Simulation summary

crystal, symmetry, method, remark, result
Sr(BF4)3, No. 176, r²SCAN, "may be too low, without LO-TO splitting", maximum phonon frequency 1024 cm^-1
KInBr3, P-3, r2SCAN+rVV10, -, maximum phonon frequency 243 cm^-1; average phonon frequency ⟨ω⟩ 98 cm^-1; Debye temperature θD from the average phonon frequency 188 K; maximum phonon gap width Δω_max 27 cm^-1; vibrational zero-point energy 18.3 meV/atom; specific heat capacity at constant volume cV (T = 298 K) 0.309 J g⁻¹ K⁻¹
Sr9Cu2Zn4O14, No. 12, r²SCAN, -, maximum phonon frequency 677 cm^-1; zone-center wavenumber νLO of the highest longitudinal mode 676 cm^-1; average phonon frequency ⟨ω⟩ 258 cm^-1; Debye temperature θD from the average phonon frequency 495 K; maximum phonon gap width Δω_max 12 cm^-1; vibrational zero-point energy 48.0 meV/atom
CuIn3P2S2, No. 115, r²SCAN, "may be too low, without LO-TO splitting", maximum phonon frequency 351 cm^-1
KGdTe2, No. 166, r2SCAN+rVV10, -, maximum phonon frequency 168 cm^-1; zone-center wavenumber νLO of the highest longitudinal mode 168 cm^-1; average phonon frequency ⟨ω⟩ 99 cm^-1; Debye temperature θD from the average phonon frequency 191 K; maximum phonon gap width Δω_max 0 cm^-1; vibrational zero-point energy 18.5 meV/atom
orthorhombic Y2TiO5, Pnma, r²SCAN, -, maximum phonon frequency 884 cm^-1; zone-center wavenumber νLO of the highest longitudinal mode 884 cm^-1; average phonon frequency ⟨ω⟩ 359 cm^-1; Debye temperature θD from the average phonon frequency 688 K; maximum phonon gap width Δω_max 49 cm^-1; vibrational zero-point energy 66.7 meV/atom
PdInF6, No. 2, r²SCAN, -, maximum phonon frequency 613 cm^-1; zone-center wavenumber νLO of the highest longitudinal mode 612 cm^-1; average phonon frequency ⟨ω⟩ 270 cm^-1; Debye temperature θD from the average phonon frequency 519 K; maximum phonon gap width Δω_max 47 cm^-1; vibrational zero-point energy 50.3 meV/atom
Rb2NaRhCl6, No. 164, r2SCAN+rVV10, -, maximum phonon frequency 327 cm^-1; zone-center wavenumber νLO of the highest longitudinal mode 325 cm^-1; average phonon frequency ⟨ω⟩ 159 cm^-1; Debye temperature θD from the average phonon frequency 305 K; maximum phonon gap width Δω_max 49 cm^-1; vibrational zero-point energy 29.6 meV/atom
InMoSbO6, No. 102, r²SCAN, -, maximum phonon frequency 748 cm^-1; zone-center wavenumber νLO of the highest longitudinal mode 746 cm^-1; average phonon frequency ⟨ω⟩ 371 cm^-1; Debye temperature θD from the average phonon frequency 711 K; maximum phonon gap width Δω_max 0 cm^-1; vibrational zero-point energy 68.9 meV/atom
La2CuPdO6, No. 148, r²SCAN, "has imaginary modes; may be too low, without LO-TO splitting", maximum phonon frequency 581 cm^-1
BaGaTeO6, P-31c, r²SCAN, "may be too low, without LO-TO splitting", maximum phonon frequency 687 cm^-1
Ba3Ti2MoO9, No. 12, r2SCAN+U, -, maximum phonon frequency 750 cm^-1; average phonon frequency ⟨ω⟩ 307 cm^-1; Debye temperature θD from the average phonon frequency 589 K; maximum phonon gap width Δω_max 79 cm^-1; vibrational zero-point energy 57.1 meV/atom; specific heat capacity at constant volume cV (T = 298 K) 0.408 J g⁻¹ K⁻¹
Sc5SiS4, No. 87, r²SCAN, -, maximum phonon frequency 390 cm^-1; average phonon frequency ⟨ω⟩ 231 cm^-1; Debye temperature θD from the average phonon frequency 443 K; maximum phonon gap width Δω_max 41 cm^-1; vibrational zero-point energy 42.9 meV/atom; specific heat capacity at constant volume cV (T = 298 K) 0.585 J g⁻¹ K⁻¹